{"formula": "AlO2H", "sg": "Pnnm", "xc": "GGA-PBE", "unit cell volume [Å³]": 56.80, "number of atoms in the cell": 8}
{"formula": "Sn₂SSe", "sg": "#166", "xc": "GGA-PBEsol", "conventional cell volume (hexagonal axes) [Å³]": 299.4, "number of formula units Z": 3}
{"formula": "SrCaTi₂O₆", "sg": "#121", "xc": "GGA-PBEsol", "volume of the conventional unit cell [Å³]": 228.0, "number of formula units Z": 2}
{"formula": "NbCo5", "sg": "Cmmm", "xc": "SevenNet-l3i5 (machine-learned potential)", "unit cell volume [Å³]": 141.9, "number of formula units Z": 2}
{"formula": "CaCu₂Ga", "sg": "#166", "xc": "r²SCAN+D4", "conventional cell volume (hexagonal axes, Z = 3) [Å³]": 223.5}
{"formula": "HfZrNbN3", "sg": "P3m1", "xc": "GGA-PBE", "unit cell volume (Z = 1) [Å³]": 69.29}
{"formula": "Ta₄IrMg₃", "sg": "#47", "xc": "GGA-PBEsol", "remark": "doubtful: it relaxed to a cell whose proportions differ from the given one's by over 8%", "unit cell volume (Z = 1) [Å³]": 137.5}
{"formula": "ordered Zn₀.₇₅Cd₀.₂₅S", "sg": "#186", "xc": "r²SCAN", "unit-cell volume [Å³]": 334.8, "number of atoms in the cell": 16, "volume per atom [Å³]": 20.93}
{"formula": "SnSi₂O₆", "sg": "#21", "xc": "SevenNet-0 (machine-learned potential)", "unit-cell volume (Z = 2) [Å³]": 297.9}
{"formula": "ordered YSc₀.₅Al₀.₅N₂", "sg": "#139", "xc": "GGA-PBE", "volume of the conventional unit cell [Å³]": 203.9, "number of atoms in the cell": 16, "volume per atom [Å³]": 12.75}
{"formula": "BeCu₂SiSe₄", "sg": "#38", "xc": "r²SCAN", "unit cell volume [Å³]": 316.7, "number of atoms in the cell": 16, "volume per atom [Å³]": 19.79}
{"formula": "Cs₂TiF₆", "sg": "#164", "xc": "PET-OMat-S (machine-learned potential)", "unit cell volume (Z = 1) [Å³]": 177.7}